Within DFT-r2SCAN, ZrNb2Sb (space group Cmcm) is found to have a CIELAB lightness L* of 77, a redness (a*) of 2, a CIE b* of 0.00 and a C*<sub>ab</sub> of 2.

IrNiW (space group Imm2) was studied in DFT-r2SCAN, where its CIELAB lightness L* equals 82, its redness (a*) equals 1, its CIE b* equals 2 and its C*<sub>ab</sub> equals 2.